With r2SCAN, we obtain for non-crystalline aluminum silicon tantalum yttrium oxide (Si/(Al+Si+Ta+Y) = 0.3, Ta/(Al+Si+Ta+Y) = 0.25, Y/(Al+Si+Ta+Y) = 0.07) (remark: a learned potential made the glass) a ΔE_f of -3.044 eV atom⁻¹.
With r²SCAN+D3, we obtain for amorphous Ge29Si16Sb8S28.7Te18.3 (remark: a learned potential made the glass) a ΔE_f of -0.146 eV atom⁻¹.
Calculations on non-crystalline silicon aluminum magnesium oxide (Si0.85Al0.1Mg0.05O1.9) with r2SCAN (remark: a learned potential made the glass) yield a ΔE_f of -2.920 eV atom⁻¹.
With r2SCAN, we obtain for non-crystalline SiScON (29.7 at.% Si, 7.9 at.% Sc, 45 at.% O and 17.5 at.% N) (remark: a learned potential made the glass) a ΔE_f of -2.465 eV atom⁻¹.
With r2SCAN, we obtain for amorphous Si74Ta19Y7 oxynitride with 39% N (remark: a learned potential made the glass) a ΔE_f of -2.142 eV atom⁻¹.
With r2SCAN, we obtain for non-crystalline SiTaON (23.5 at.% Si, 9.2 at.% Ta, 61.9 at.% O and 5.4 at.% N) (remark: a learned potential made the glass) a ΔE_f of -2.734 eV atom⁻¹.
Calculations on non-crystalline Se-Ge-As (31 at.% Ge and 9 at.% As, balance Se) with r²SCAN+D3 (remark: a learned potential made the glass) yield a ΔE_f of -0.151 eV atom⁻¹.
Calculations on non-crystalline Se-Sb-As (23 at.% Sb and 12 at.% As, balance Se) with r²SCAN+D3 (remark: a learned potential made the glass; the network and its density may be an artifact of the potential) yield a ΔE_f of -0.100 eV atom⁻¹.